Simulation summary

hybrid DFT (HSE06) gives Bi2ZrMoO8 (space group C2) a unit cell volume of 322.6 Å³ and a number of atoms in the cell of 24.
DFT-PBEsol predicts that In2AlSb3 (space group P3m1) has a unit cell volume (Z = 1) of 196.3 Å³ and a volume per atom of 32.72 Å³.
r2SCAN+SOC gives Zn2Pt5Cu (space group I4/mmm) a unit cell volume (16 atoms) of 229.5 Å³.
PET-OMat-S (machine-learned potential) gives Cd2MgHgS2Se2 (space group Pm) a unit cell volume of 219.4 Å³ and a number of formula units Z of 1.
DFT (r2SCAN) gives GaB3P3Sb (space group Cm) a unit cell volume of 243.0 Å³, a number of formula units Z of 2 and a volume per atom of 15.19 Å³.
DFT (r2SCAN) gives CsSnBr3 (space group P4/mbm) a unit cell volume of 391.7 Å³ and a number of atoms in the cell of 10.
DFT-PBEsol gives Ga4AlAsSb4 (space group R3m) a unit cell volume (hexagonal axes) of 825.0 Å³, a number of formula units Z of 3 and a volume per atom of 27.50 Å³.
hybrid DFT (HSE06) predicts that Zn3SSeTe (space group Imm2) has a unit cell volume (Z = 2) of 286.5 Å³.
DFT (r2SCAN) predicts that TlBiSTe (space group R3m) has a unit cell volume (hexagonal axes) of 378.1 Å³ and a number of atoms in the cell of 12.
OFR2 predicts that Ti3NbCu2 (space group P4/mmm) has a unit cell volume of 90.69 Å³ and a number of formula units Z of 1.
HSEsol predicts that L12 TiIr3 (space group Pm-3m) has a unit cell volume of 55.33 Å³, a number of formula units Z of 1 and a volume per atom of 13.83 Å³.
r2SCAN+D3(BJ) predicts that TiVSn2S8 (space group P-3m1) has a unit cell volume (Z = 1) of 248.7 Å³.